Simulation summary

| compound | symmetry | method | formation energy from the elements [eV/atom] | observed |
|---|---|---|---|---|
| β-vanadium(V) oxide | - | r2SCAN | -2.45 | V2O5 (orthorhombic, Pmmn): formation enthalpy -1551 kJ/mol (298 K) |
| CdAl2SiAs4 | I-42m | r2SCAN+rVV10 | -0.39 | - |
| NeTe2 | Pmmm | optB86b-vdW | 0.18 | - |
| NpPtSb | F-43m | r2SCAN+rVV10 | -1.00 | - |
| BaMg3Cd2 | P6/mmm | PBEsol | -0.20 | - |
| TiMoC | P3m1 | PBE | -0.50 | - |
| Mg3ZnSe4 | P-43m | PET-OMAD-S (machine-learned potential) | -1.07 | - |
| CaH2O2 | P-3m1 | PBE+D3(BJ) | -1.95 | formation enthalpy -986.09 kJ/mol (portlandite, 298 K) |
| Zr5Bi3 | C2/c | PBE | -0.34 | - |
| Rb6MoN4 | P63mc | r2SCAN+rVV10 | -0.27 | - |
| CsMn2O4 | I-4 | r2SCAN+U | -1.74 | - |
| HgSeO2F | P-1 | r2SCAN | -0.96 | - |
| barium titanium sulfide (BaTiS3) | Amm2 | PBE | -1.63 | - |
| BaLi3 | Fm-3m | PET-OMAD-S (machine-learned potential) | 0.10 | - |
| CrZr6I12 | R-3 | r2SCAN+rVV10 | -0.99 | - |
| Si2OCl2 | C2/m | r2SCAN+D4 | -1.47 | - |
| Ga3P2As | Cm | MACE-MPA-0 (machine-learned potential) | -0.40 | - |
| hafnium tetrabromide (HfBr4) | P2/c | HSEsol | -1.56 | HfBr4 (Pa-3): formation enthalpy -767.3 kJ/mol (298.15 K) |
| CaPd2Zn3 | P6/mmm | r2SCAN | -0.60 | - |
| Fe4Ta2O9 | C2 | r2SCAN | -2.13 | - |
| CsCdP | P63/mmc | HSE06 | -0.38 | - |
| B3 aluminum antimonide | - | r2SCAN+rVV10 | -0.24 | formation enthalpy -50.2 kJ/mol (zincblende, 300 K) |
| Cs2NaIrI6 | Fm-3m | r2SCAN+rVV10 | -1.04 | - |
| MnScF6 | C2/m | r2SCAN+U | -3.49 | - |